Y6C2PTe3 [C2/m]
functional: r2SCAN
unit cell volume (24 atoms): 566.2 Å³

Hg4Zn5CdS6Te4 [Cm]
functional: r2SCAN
unit cell volume: 1046 Å³
number of formula units Z: 2

Zr2NiP [P2_1/m]
functional: PBE
unit cell volume: 134.5 Å³
number of atoms in the cell: 8
volume per atom: 16.81 Å³

Y2PdAg [P4/mmm]
functional: r2SCAN
unit cell volume (Z = 1): 90.46 Å³

ZnCoSnSe4 [I-42m]
functional: r2SCAN
unit cell volume: 706.2 Å³
number of formula units Z: 4
volume per atom: 25.22 Å³

wurtzite boron phosphide [P6_3mc]
functional: RPBE
unit cell volume: 47.94 Å³
number of formula units Z: 2

Rb2NaInF6 [Fm-3m]
functional: r2SCAN
unit cell volume: 648.8 Å³
number of atoms in the cell: 40

B2 ScAg [Pm-3m]
functional: PET-OMAD-S (machine-learned potential)
unit cell volume (2 atoms): 38.62 Å³

AgNb4S8 [R3m]
functional: r²SCAN+rVV10
unit cell volume (hexagonal axes, 39 atoms): 743.7 Å³
volume per atom: 19.07 Å³

Sc2InN3 [P-3m1]
functional: PBEsol
unit cell volume (Z = 1): 69.58 Å³

In2GaAsP2 [I-4m2]
functional: HSE06
unit cell volume (Z = 2): 296.3 Å³

AgBiS [Pnma]
functional: r2SCAN
unit cell volume: 341.3 Å³
number of formula units Z: 4

FeNi4Pd [C2/m]
functional: r2SCAN
unit cell volume (Z = 2): 138.6 Å³

Au4Co3IrTe8 [R-3m]
functional: r²SCAN+rVV10
unit cell volume (hexagonal axes, 48 atoms): 1190 Å³
volume per atom: 24.79 Å³

Al2GaP2As [Imm2]
functional: PBE
unit cell volume (12 atoms): 262.7 Å³
volume per atom: 21.89 Å³

Ga5AlN6 [R3]
functional: PBEsol
unit cell volume (hexagonal axes, 36 atoms): 403.5 Å³